Computed values

Crystal  Space group  Method  Result
zirconium aluminum arsenide (Zr₄AlAs)  #124  r2SCAN  conventional cell volume 243.8 Å³; number of atoms in the cell 12; volume per atom 20.32 Å³
intermetallic Th₃Mo₂Os₅  #2  r2SCAN  cell volume 766.0 Å³; number of formula units Z 4
WZ AlAs  -  r2SCAN  volume of the unit cell 91.50 Å³; number of atoms in the cell 4
intermetallic Fe₃GaAl₂  #47  r2SCAN  unit cell volume 75.78 Å³; number of formula units Z 1
BeLaBaLiO₄  #36  PBE  conventional cell volume 417.3 Å³; number of atoms in the cell 32; volume per atom 13.04 Å³
silver manganese titanium oxide (AgMnTiO₄)  #62  PBE+U  unit-cell volume (Z = 4) 348.6 Å³; volume per atom 12.45 Å³
potassium sulfide (K₂S₃)  #62  LDA  unit cell volume (Z = 4) 487.1 Å³; volume per atom 24.35 Å³
lead oxide (PbO₂)  #141  PBEsol  cell volume V (Z = 4) 193.7 Å³
CO₂  #180  PET-OMAD-S (machine-learned potential)  cell volume (Z = 3) 72.53 Å³; volume per atom 8.059 Å³
rubidium sodium chromium oxide (RbNaCrO₃)  #63  PBE+U  volume of the unit cell (24 atoms) 362.4 Å³; volume per atom 15.10 Å³
calcium cadmium oxide (Ca₉CdO₁₀)  #12  r2SCAN  unit cell volume (40 atoms) 547.2 Å³
sodium silver iridium fluoride (Na₂AgIrF₈)  #10  r2SCAN  conventional cell volume (12 atoms) 170.9 Å³
Mg₃BN₃  #176  PBEsol  unit-cell volume 141.3 Å³; number of atoms in the cell 14; volume per atom 10.10 Å³
β-AlNaO₂  -  r2SCAN  unit cell volume (16 atoms) 196.3 Å³
calcium cadmium zinc telluride (Ca₂Cd₂ZnTe₅)  #160  PBEsol  volume of the conventional unit cell (hexagonal axes, Z = 3) 1081 Å³; volume per atom 36.03 Å³
praseodymium zinc germanide (PrZnGe)  #194  r2SCAN  cell volume V (12 atoms) 266.8 Å³